{"compound": "hexagonal LaCl3", "method": "PBEsol", "unit cell volume (8 atoms) [Å³]": 206.7}
{"compound": "Au3AgIn3Bi2", "space_group": "C2221", "method": "r2SCAN", "unit cell volume [Å³]": 903.5, "number of atoms in the cell": 36}
{"compound": "cubic Cs2NiF6", "space_group": "Fm-3m", "method": "PBEsol", "unit cell volume [Å³]": 687.7, "number of formula units Z": 4}
{"compound": "orthorhombic YRu2RhB2", "space_group": "Cmmm", "method": "r2SCAN", "unit cell volume (Z = 2) [Å³]": 156.7}
{"compound": "tetragonal CrCu2", "space_group": "I4/mmm", "method": "HSE06", "unit cell volume (6 atoms) [Å³]": 81.67}
{"compound": "monoclinic CaCu2Sn2", "space_group": "C2/m", "method": "OFR2", "unit cell volume (Z = 2) [Å³]": 207.2, "volume per atom [Å³]": 20.72}
{"compound": "tetragonal ScHfN2", "space_group": "P4/mmm", "method": "r2SCAN", "unit cell volume [Å³]": 45.68, "number of formula units Z": 1, "volume per atom [Å³]": 11.42}
{"compound": "tetragonal Cs2KTiF6", "space_group": "I4/mmm", "method": "r2SCAN", "unit cell volume (Z = 2) [Å³]": 376.6, "volume per atom [Å³]": 18.83}
{"compound": "trigonal HfNbCN", "space_group": "P3m1", "method": "PET-MAD-S 1.6 (machine-learned potential)", "unit cell volume (8 atoms) [Å³]": 91.87, "volume per atom [Å³]": 11.48}
{"compound": "monoclinic AlGa2NO7", "space_group": "Cm", "method": "PBEsol", "unit cell volume [Å³]": 243.9, "number of atoms in the cell": 22, "volume per atom [Å³]": 11.09}
{"compound": "hexagonal LaFCl2", "space_group": "P63/mmc", "method": "PET-MAD-S 1.6+D3(BJ) (machine-learned potential)", "unit cell volume [Å³]": 185.8, "number of formula units Z": 2}
{"compound": "orthorhombic BaNiS2", "space_group": "Cmcm", "method": "r2SCAN+rVV10", "unit cell volume (Z = 4) [Å³]": 376.5}
{"compound": "InAlS3", "space_group": "Pm-3m", "method": "LAK", "unit cell volume [Å³]": 103.8, "number of atoms in the cell": 5, "volume per atom [Å³]": 20.76}
{"compound": "orthorhombic Ti2HfSnS8", "space_group": "C222", "method": "PBE", "unit cell volume (24 atoms) [Å³]": 569.7, "volume per atom [Å³]": 23.74}
{"compound": "tetragonal CsInHf2O6", "space_group": "P4/mmm", "method": "PBE", "unit cell volume (Z = 1) [Å³]": 142.7}
{"compound": "tetragonal RuNiAl2", "space_group": "P4/mmm", "method": "r2SCAN+rVV10", "unit cell volume (Z = 1) [Å³]": 50.01, "volume per atom [Å³]": 12.50}
{"compound": "trigonal V4Pt2C3", "space_group": "P-3m1", "method": "r2SCAN", "unit cell volume (9 atoms) [Å³]": 98.10}
{"compound": "alpha-quartz SiO2", "space_group": "P3121", "method": "MACE-MPA-0 (machine-learned potential)", "unit cell volume (9 atoms) [Å³]": 120.4, "volume per atom [Å³]": 13.37}
{"compound": "trigonal Cd3ZnSe2Te2", "space_group": "P3m1", "method": "LDA", "unit cell volume [Å³]": 229.3, "number of formula units Z": 1}
{"compound": "monoclinic CaRu2Se5", "space_group": "P21", "method": "r2SCAN", "unit cell volume [Å³]": 646.4, "number of formula units Z": 4}
{"compound": "Cd2MgZnSTe3", "space_group": "Cm", "method": "PET-OMat-S (machine-learned potential)", "unit cell volume [Å³]": 1007, "number of formula units Z": 4, "volume per atom [Å³]": 31.46}
{"compound": "Rb3AuI2", "space_group": "Immm", "method": "r2SCAN", "unit cell volume (Z = 2) [Å³]": 576.1}
{"compound": "monoclinic Yb2AlTaO6", "space_group": "P21/c", "method": "r2SCAN", "unit cell volume (Z = 2) [Å³]": 222.2}
{"compound": "PdAuIn2", "space_group": "Fm-3m", "method": "r2SCAN", "unit cell volume (16 atoms) [Å³]": 299.5}
{"compound": "zinc blende SiGe", "method": "PBE", "unit cell volume [Å³]": 177.0, "number of formula units Z": 4, "volume per atom [Å³]": 22.13}
{"compound": "orthorhombic VTi3Si8", "space_group": "Pmm2", "method": "MACE-MPA-0 (machine-learned potential)", "unit cell volume (12 atoms) [Å³]": 167.0, "volume per atom [Å³]": 13.91}
{"compound": "cubic ordered Sc0.5Al0.5N", "space_group": "Fd-3m", "method": "SevenNet-0 (machine-learned potential)", "unit cell volume [Å³]": 641.8, "number of atoms in the cell": 64}
{"compound": "orthorhombic GeSb2SeTe3", "space_group": "Imm2", "method": "r2SCAN", "unit cell volume [Å³]": 441.7, "number of formula units Z": 2}
{"compound": "hexagonal TbB2", "space_group": "P6/mmm", "method": "r2SCAN0", "unit cell volume (3 atoms) [Å³]": 36.63}
{"compound": "tetragonal Li2HgBr4", "space_group": "I-42m", "method": "PBEsol", "unit cell volume (14 atoms) [Å³]": 397.8}
{"compound": "trigonal W5MoN6", "space_group": "P3m1", "method": "LDA", "unit cell volume [Å³]": 136.8, "number of atoms in the cell": 12}
{"compound": "hexagonal SnO2", "space_group": "P63/mmc", "method": "MACE-MPA-0 (machine-learned potential)", "unit cell volume (12 atoms) [Å³]": 360.3}